When sphalerite (ZnS) (under an applied pressure of 5 GPa) is calculated with DFT (PBE), the calculated energy band gap is 2.29 eV. In the lab, ZnS (zincblende, F-43m) at ambient pressure shows a band gap of 3.68 eV (300 K). When CaIn2Te4 in Cccm is calculated with hybrid DFT (HSE06), the calculated energy band gap is 1.48 eV.